First-principles data

[r2SCAN+SOC] BaHf(PO₄)₂ [C2/m], mobile electrons: Seebeck coefficient at 300 K (doping 1e+18 per cm³) = -598 μV/K, Seebeck coefficient at 300 K (doping 1e+19 per cm³) = -402 μV/K, Seebeck coefficient at 300 K (doping 1e+20 per cm³) = -225 μV/K, Seebeck coefficient at 300 K (doping 1e+21 per cm³) = -89 μV/K